Formula & Symmetry & Case & Method & Remark & Result & observed \\
\hline
Li3AgCl4 & Pmn21 & - & DFT-r2SCAN & - & cell volume per atom 21.8 Å³ per atom & - \\
ScIr2PdB & P4/mmm & - & DFT-r2SCAN & - & density of states at the Fermi energy 0.13 per eV per atom & - \\
BaPtAs & I4$_{1}$md, tetragonal & - & r2SCAN+rVV10 & - & density of states at the Fermi energy 0.50 per eV per atom & - \\
SrCdPF & P4/nmm, tetragonal & - & DFT-r2SCAN & - & nearest-neighbour Sr–F distance 2.50 Å; nearest-neighbour Cd–P distance 2.69 Å & - \\
Ba$_{2}$Cu$_{3}$F$_{10}$ & C2/m, monoclinic & - & DFT-r2SCAN & - & m$_{h}$* along b 0.96 mₑ; hole effective mass along the a axis 2.8 mₑ & - \\
K$_{5}$NaO$_{3}$ & C2/m, monoclinic & - & DFT-r2SCAN & - & E$_{hull}$ 88 meV/atom; E$_{coh}$ 2.65 eV per atom; density 2.09 g/cm3 & - \\
ScHf5Fe6 & Immm & - & DFT-r2SCAN & - & average Bader volume per Sc atom 10.0 Å3; average Bader volume per Hf atom 13.6 Å3; average Bader volume per Fe atom 17.3 Å3 & - \\
ThRuSi$_{3}$ & I4mm, tetragonal & - & DFT-r2SCAN & - & cell volume per atom 17.7 Å³ per atom & - \\
RbTaO3 & Pm-3m & on the lattice of KTaO3 & DFT-PBEsol & - & direction-averaged optical dielectric constant 5.773; n$_{avg}$ (long-wavelength limit, mean over directions) 2.403; extraordinary minus ordinary refractive index 0.000 & - \\
FeRh$_{3}$Ir$_{4}$ & C2/m, monoclinic & - & DFT-r2SCAN & - & V$_{zz}$ at the Fe nucleus -1.95 ×10²¹ V/m²; asymmetry parameter η of the Fe EFG tensor 0.94 & - \\
Cs$_{2}$Rb$_{2}$CaIn$_{2}$As$_{4}$ & Pccm, orthorhombic & - & r2SCAN+rVV10 & - & cell volume per atom 36.0 Å³ per atom & - \\
In$_{3}$Al$_{2}$P$_{2}$Sb$_{3}$ & R3m, rhombohedral & (0001)-plane biaxial strain: -3% & GAM & - & lowest Γ-point phonon frequency excluding acoustic modes (imaginary reported as negative) 31.75 cm-1 & - \\
YWN$_{3}$ & C2/c, monoclinic & N vacancy defect, 8f site, fractional coordinates 0.13, 0.24, 0.15 & DD-RSH-CAM & further charges may be stable & transition level ε(+2/+1) measured from the VBM 1.11 eV; transition level ε(+2/+1) measured down from the CBM 2.64 eV; transition level ε(+1/0) measured from the VBM 2.77 eV; transition level ε(+1/0) measured down from the CBM 0.98 eV & - \\
Mg$_{2}$Rh$_{3}$Bi & P-3m1, trigonal & - & DFT-r2SCAN & - & interband contribution to ε$_{2}$ at 3 eV 11; interband contribution to ε$_{2}$ at 5 eV 9.0 & - \\
Ba$_{6}$ZrO$_{8}$ & Fm-3m, cubic & - & DFT-r2SCAN & - & heat of formation -3.04 eV per atom & - \\
Bi12SiO20 & I23 & - & GW (G0W0 from r2SCAN) & - & computed bandgap energy 3.83 eV & band gap = 3.25 eV (300 K, photocurrent excitation) \\
Ag$_{2}$HgGeSeS$_{3}$ & Cm, monoclinic & - & DFT-r2SCAN & - & nearest-neighbour Ge–S distance 2.23 Å; nearest-neighbour Ge–Se distance 2.38 Å; nearest-neighbour Ag–S distance 2.51 Å; nearest-neighbour Hg–S distance 2.62 Å & - \\
Y5Ru2In & I4/mcm & - & DFT-r2SCAN & - & worst-axis resistivity scaling figure of merit ρ$_{0}$ × λ 29.3 ×10⁻¹⁶ Ω m²; spin polarisation of the current 2 % & - \\
NbVPt2 & P4/mmm & - & MS-B86bl & - & cell volume per atom 14.9 Å³ per atom & - \\
CaNi$_{4}$Ga$_{2}$ & P4$_{2}$/mnm, tetragonal & - & DFT-r2SCAN & - & worst-axis resistivity scaling figure of merit ρ$_{0}$ × λ 20.2 ×10⁻¹⁶ Ω m² & - \\
AcHf$_{2}$N$_{3}$ & P-3m1, trigonal & - & r2SCAN, with independent particles & - & Im(ñ) of the film at 365 nm 0.86; thin-film refractive index (n) at λ = 365 nm 2.43 & - \\
MnFeF$_{6}$ & P2/c, monoclinic & - & r2SCAN+U & - & heat of formation -2.68 eV per atom & - \\
BaFe$_{2}$(PO$_{4}$)$_{2}$ & P1, triclinic & - & r2SCAN+U and HSE06 & - & wavenumber of the highest-lying longitudinal polar phonon 1171 cm-1 & - \\
Na contact on GaAs(001) & - & - & r2SCAN with HSE06 band edges & this method failed a lab check: a barrier's change between two contacts on one III–V crystal; this method failed a lab check: a barrier's change between two nitrides or other such compounds on Si or Ge & n-type Schottky barrier height 0.475 eV; p-type Schottky barrier height 0.751 eV & - \\